Calculated properties

Compound  Symmetry  Functional  Result
TiFe₂Pt  No. 123  r2SCAN  resistivity times mean free path along worst axis 13.1 ×10⁻¹⁶ Ω m²; spin polarisation of current -47 %
W₆Mo₅Cr  No. 2  r2SCAN  resistivity times mean free path along worst axis 9.45 ×10⁻¹⁶ Ω m²
TiMoC₂  No. 166  r2SCAN  resistivity times mean free path along worst axis 15.3 ×10⁻¹⁶ Ω m²
ZrPd₅Ga₂  No. 139  r2SCAN  resistivity times mean free path along worst axis 29.5 ×10⁻¹⁶ Ω m²
Fe₂RhPt  No. 65  r2SCAN  resistivity times mean free path along worst axis 19.0 ×10⁻¹⁶ Ω m²
PtCuZn  No. 44  r2SCAN  resistivity times mean free path along worst axis 11.4 ×10⁻¹⁶ Ω m²
TaVC2  R-3m  r2SCAN  resistivity times mean free path along worst axis 12.4 ×10⁻¹⁶ Ω m²
CeYCu2Si2  P-3m1  r2SCAN  resistivity times mean free path along worst axis 93.2 ×10⁻¹⁶ Ω m²; spin polarisation of current 4 %
Ag3Au3In  P63/m  r2SCAN  resistivity times mean free path along worst axis 16.4 ×10⁻¹⁶ Ω m²
Ca₂Ni₁₂Si₇  No. 174  r2SCAN  resistivity times mean free path along worst axis 28.0 ×10⁻¹⁶ Ω m²
Sc4AgAl3  Pmmm  r2SCAN  resistivity times mean free path along worst axis 22.7 ×10⁻¹⁶ Ω m²
Mg3In2Sn4  C2/m  r2SCAN  resistivity times mean free path along worst axis 12.4 ×10⁻¹⁶ Ω m²
MnIrPtGa  I-4m2  r2SCAN  resistivity times mean free path along worst axis 31.1 ×10⁻¹⁶ Ω m²
Sc₄As₂PS  No. 10  r2SCAN  resistivity times mean free path along worst axis 22.7 ×10⁻¹⁶ Ω m²
NbNi2Ir  Pmmn  r2SCAN  resistivity times mean free path along worst axis 26.6 ×10⁻¹⁶ Ω m²
Ta₆RuRh₅  No. 71  r2SCAN  resistivity times mean free path along worst axis 10.3 ×10⁻¹⁶ Ω m²
MgPd₅Se  No. 123  r2SCAN  resistivity times mean free path along worst axis 23.9 ×10⁻¹⁶ Ω m²
Sc2CAs  P63/mmc  r2SCAN  resistivity times mean free path along worst axis 868 ×10⁻¹⁶ Ω m²
Ca₂N  No. 164  r2SCAN+rVV10  resistivity times mean free path along worst axis 303 ×10⁻¹⁶ Ω m²
ScZnAl  No. 187  r2SCAN  resistivity times mean free path along worst axis 12.4 ×10⁻¹⁶ Ω m²
BaCu₄SbAs₂  No. 123  r2SCAN  resistivity times mean free path along worst axis 38.5 ×10⁻¹⁶ Ω m²
SrMgZn₁₀  No. 47  r2SCAN  resistivity times mean free path along worst axis 16.8 ×10⁻¹⁶ Ω m²
Ba₂GaSn₂  No. 38  r2SCAN  resistivity times mean free path along worst axis 82.1 ×10⁻¹⁶ Ω m²
La₂CrPt₃As₄  No. 115  r2SCAN  resistivity times mean free path along worst axis 114 ×10⁻¹⁶ Ω m²